crystal	space group	case	functional	result
MgZn2Br6·6H2O	Immm	-	r2SCAN+rVV10 shifted to the HSE06 gap	refractive index in the long-wavelength limit 1.69; ε_inf 2.85; index of refraction at 589 nm 1.71; Δn(λ → ∞) 0.026; double refraction for 589 nm light 0.026; Abbe's number 36
KRhSeS	R3m	-	r2SCAN	electron effective mass in the ab plane 0.37 m0; electron effective mass along the c axis 0.73 m0
tetragonal RbNaCu2F8	I-4, no. 82	-	r2SCAN	shortest Cu–F bond length 1.75 Å; shortest Na–F bond length 2.40 Å; shortest Rb–F bond length 2.93 Å
tetragonal Pt2RhIn	I4/mmm, no. 139	-	r2SCAN	Pt spin moment magnitude (with SOC) 0.25 Bohr magnetons; Rh spin moment magnitude (with SOC) 0.79 Bohr magnetons; total spin mag. moment incl. SO coupling 1.25 μB per formula unit
monoclinic ZnSb	P21/c, no. 14	-	r2SCAN+rVV10	stiffness coefficient c44 44.9 GPa; stiffness coefficient c55 32.2 GPa; stiffness coefficient c66 16.8 GPa; stiffness coefficient c15 7.0 GPa; stiffness coefficient c25 7.8 GPa; stiffness coefficient c35 2.2 GPa
orthorhombic TaWB(110) slab	Cmcm, no. 63	outermost layer W, subsurface B	r2SCAN	E_vac − EF 4.21 eV
CaRhAs	P213	at 4 GPa	vdW-DF-cx	D(E) averaged from about 0.4 eV below to about 0.4 eV above EF 0.336 states/eV per atom
tetragonal PbTiO3(210)/Ba2PbO4(001) heterojunction	-	-	r2SCAN+rVV10 with HSE06 band edges	VBO (PbTiO3 relative to Ba2PbO4) 1.50 eV; CBO (PbTiO3 relative to Ba2PbO4) 1.95 eV